Simulation summary

PBEsol run on VNbCN in P3m1 finished: resistivity at 300 K = 22.6 μΩ cm